## Rb3Np3ZrS8 [R-3m]
r2SCAN+rVV10 results
Np magnetic moment: 3.61 μB
Zr magnetic moment: 0.09 μB

## Cu2InAlSe4 [I-42m], at 300 K
r2SCAN meta-GGA results
phonon frequency below which 50% of the heat is carried: 25 cm^-1
phonon frequency below which 90% of the heat is carried: 59 cm^-1

## Ag3 Ca2 Ga4 In1 [P-4m2, #115]
r2SCAN meta-GGA results
remark: metallic, and in good metals electrons carry most of the heat
B/G ratio: 3.04
speed of sound (longitudinal): 3.85 km/s
shear sound velocity: 1.84 km/s
average elastic wave velocity v_m: 2.07 km/s
T_Debye: 223 K
κ_L,min: 0.55 W m⁻¹ K⁻¹

## SrIn5 [P6/mmm], neutral O interstitial, 36-atom cell
r2SCAN meta-GGA results
remark: doubtful
electronic density of states near the Fermi level (within about 0.4 eV): 0.459 states/eV per atom

## K3 Pa1 Sn2 Te6 [C2/m, #12]
r2SCAN+rVV10 results
theoretical smallest direct gap: 0.95 eV
theoretical E_g^SOC: 0.76 eV

## Ag2 Hg1 S1 Se3 Sn1 [Cm, #8]
r2SCAN with spin–orbit coupling results
remark: The undoped crystal's own electrons and holes change the coefficient by 10 μV/K or more up to 10¹⁸ per cm³ at 300 K, up to 10¹⁹ at 600 K and up to 10²⁰ at 900 K, and the second set's often at heavier doping and lower temperature too. Those values, of which some even have their sign reversed, hang on the gap, and on giving electrons and holes the same relaxation time. r2SCAN usually makes a gap too narrow. HSE06 gives these bands a gap of 0.57 eV
thermoelectric power of the undoped crystal along its least conducting principal axis at 300 K: -165 μV K⁻¹
thermoelectric power of the undoped crystal along its least conducting principal axis at 600 K: -96 μV K⁻¹
thermoelectric power of the undoped crystal along its least conducting principal axis at 900 K: -77 μV K⁻¹

## Ag1 Al1 Ca1 F6 [P-31c, #163], free carriers (electrons)
r2SCAN with spin–orbit coupling results
peak thermoelectric power factor per relaxation time at 300 K: 3.2 ×10¹⁰ W/(m K² s)
peak thermoelectric power factor per relaxation time at 600 K: 9.3 ×10¹⁰ W/(m K² s)

## Ca4Pt2Au [R-3m]
r2SCAN meta-GGA results
real permittivity ε′ at 633 nm: -2.1
imaginary permittivity ε″ at 633 nm: 8.6

## Ca1 Cu3 Se3 [R-3, #148]
HSE06 hybrid DFT results
theoretical electronic band gap: 0.0 eV

## Ge2SeS3 [Cm], holes
HSE06 with spin–orbit coupling results
Seebeck coefficient at 900 K and a carrier concentration of 1e+18 cm⁻³: 786 μV K⁻¹
Seebeck coefficient at 900 K and a carrier concentration of 1e+19 cm⁻³: 588 μV K⁻¹
Seebeck coefficient at 900 K and a carrier concentration of 1e+20 cm⁻³: 390 μV K⁻¹
Seebeck coefficient at 900 K and a carrier concentration of 1e+21 cm⁻³: 192 μV K⁻¹

## H6 Pt1 Sr2 [Cmce, #64]
r2SCAN meta-GGA results
m_e* (DOS): 1.3 m₀
conduction-band effective DOS at 300 K: 3.6e+19 cm^-3
energy separation to the next conduction band: 0.00 eV
hole effective mass: 0.31 m₀
m_h* (DOS): 7.8 m₀
valence-band effective DOS at 300 K: 5.5e+20 cm^-3

## Au2 Ge4 Hf1 Zr1 [P4mm, #99], neutral Au-on-Hf antisite, supercell size: 32 atoms
vdW-DF2 results
electronic density of states near the Fermi level (within about 0.4 eV): 0.416 states/eV per atom

## Hg1 S2 Te3 Zn4 [Cm, #8]
DFT (PBEsol) results
theoretical minimum direct band gap: 0.557 eV

## Ba1 Ca2 S3 [P-3m1, #164]
r2SCAN+rVV10 shifted to the HSE06 gap results
photon energy at which the direct absorption coefficient reaches 1 μm⁻¹: 3.61 eV
theoretical onset energy in excess of the band gap E_g: 0.61 eV
photon energy at which the direct absorption coefficient reaches 10 μm⁻¹: 3.79 eV
direct optical absorption coefficient α at λ = 589 nm: 0.00 per μm
photovoltaic efficiency limit of a 0.5 μm film from direct optical transitions: 0.7 %

## PbHfCl6 [P-31c]
r2SCAN with spin–orbit coupling results
valence-band spin splitting: 0.00 meV
spin-splitting parameter α of the valence band: 0.00 eV Å
SOC-induced conduction-band spin splitting: 0.00 meV
CB spin-splitting coefficient α: 0.00 eV Å

## Au4 In1 Mg1 Y2 [P4/mmm, #123]
r2SCAN meta-GGA results
theoretical E_g^SOC: 0.00 eV

## strontium lanthanum gallate [I4mm, #107], for T = 300 K
r2SCAN meta-GGA results
phonon frequency below which 50% of the heat is carried: 55 cm^-1
phonon frequency below which 90% of the heat is carried: 330 cm^-1

## ZnSiN2 [I-42d]
r2SCAN meta-GGA results
average phonon frequency of the Zn atoms: 191 cm^-1
average phonon frequency of the Si atoms: 530 cm^-1
average phonon frequency of the N atoms: 645 cm^-1

## copper barium tin selenide [Ama2, #40]
r2SCAN with spin–orbit coupling results
remark: The undoped crystal's own electrons and holes change the coefficient by 10 μV/K or more up to 10¹⁹ per cm³ at 900 K, and the second set's often at heavier doping and lower temperature too. Those values, of which some even have their sign reversed, hang on the gap, and on giving electrons and holes the same relaxation time. r2SCAN usually makes a gap too narrow
intrinsic conductivity per unit relaxation time (σ/τ) at T = 600 K: 0.0030 ×10¹⁸ per Ω m s
intrinsic conductivity per unit relaxation time (σ/τ) at T = 900 K: 0.068 ×10¹⁸ per Ω m s

## Ir1 Rh2 W1 [Cmcm, #63]
r2SCAN meta-GGA results
distance between nearest rhodium atoms: 2.68 Å
distance between the nearest tungsten and iridium atoms: 2.68 Å

## Ba1 N2 Zr1 [P4/nmm, #129], native Zr interstitial
r2SCAN with HSE06 band edges results
remark: further charges may be stable
donor level (1+/0) below E_c: 0.00 eV

## Cu3 Ir1 Sn4 Sr2 [P-4m2, #115], 193Ir Mössbauer effect
r2SCAN meta-GGA results
chemical isomer shift of Ir relative to iridium metal: -0.19 mm/s

## OsSr gate electrode on amorphous HfO2
r2SCAN meta-GGA results
remark: a learned potential made the glass; this method failed a lab check: effective work function on HfO₂
effective metal work function: 3.363 eV

## Au1 Ba2 C1 Ir1 [P4/mmm, #123]
r2SCAN meta-GGA results
maximum ρλ over the transport axes: 36.3 ×10⁻¹⁶ Ω m²

## Ge2 La1 Mn1 Pd1 [I-4m2, #119]
PBEsol+DMFT results
largest lasting magnetic moment of any d shell in the paramagnetic regime: 3.326 μB
maximum short-time (τ = 0) d-shell moment: 3.519 μB

## RbLi2F3 [Immm]
DFT (PBEsol) results
effective mass of electrons: 0.56 m₀

## Cd3 Hg1 Te4 [I-42m, #121]
r2SCAN+rVV10 and r2SCAN results
maximum longitudinal piezoelectric modulus e: 0.11 C/m2
maximum longitudinal piezoelectric coefficient d_33*: 2.7 pC/N
largest shear piezoelectric modulus d: 4.7 pC/N
absolute value of the hydrostatic piezoelectric modulus d_h: 0.0 pC/N
largest longitudinal piezoelectric voltage constant: 23.6 mV m/N
highest electromechanical coupling constant K² (thickness mode): 0.1 %

## P63/mmc Mg(0001) on Fm-3m Co2FeAl(110), fit 2
r2SCAN+rVV10 results
ideal work of separation: 2.38 J/m²
d_min (film–substrate): 2.48 Å
contact potential difference V_CPD: -1.01 eV

## AgCrS2 [P63/mmc]
r2SCAN meta-GGA results
electric field gradient (EFG) V_zz at silver nuclei: -21.1 ×10²¹ V/m²
asymmetry parameter η of the Ag EFG tensor: 0.00
electric field gradient (EFG) V_zz at chromium nuclei: 1.23 ×10²¹ V/m²
asymmetry parameter η of the Cr EFG tensor: 0.00
Cr NQCC (absolute value): 4.47 MHz
highest pure quadrupole resonance frequency of chromium: 2.24 MHz

## Au1 Mg3 Zn8 [Cm, #8], neutral Au-on-Zn antisite (site 3 of 4), relative to the pure elements, supercell of 36 atoms
r2SCAN+SOC results
remark: doubtful: it includes the strain energy of another functional's geometry
formation energy E_f: -0.8 eV

## Al4 Cu1 Ga1 [I41/amd, #141]
r2SCAN meta-GGA results
electric field gradient (EFG) V_zz at copper nuclei: 0.16 ×10²¹ V/m²
asymmetry parameter η of the Cu EFG tensor: 0.00
Cu NQCC (absolute value): 0.860 MHz
highest pure quadrupole resonance frequency of copper: 0.430 MHz
electric field gradient (EFG) V_zz at gallium nuclei: -0.17 ×10²¹ V/m²
asymmetry parameter η of the Ga EFG tensor: 0.00

## S7 Se1 Sn3 Zr1 [P3m1, #156], +1.12% [11-20]/[1-100] shear strain
PET-MAD-S 1.6+D3(BJ) (machine-learned potential) results
remark: without LO-TO splitting
highest phonon wavenumber at q = 0 (without LO–TO splitting): 363 cm^-1